{"compound": "GeTiO4", "space_group": "No. 5", "method": "MACE-MPA-0 (machine-learned potential)", "unit cell volume (24 atoms) [Å³]": 497.5}
{"compound": "In4Sb3P", "space_group": "Pmm2", "method": "r²SCAN+rVV10", "unit cell volume [Å³]": 257.1, "number of formula units Z": 1}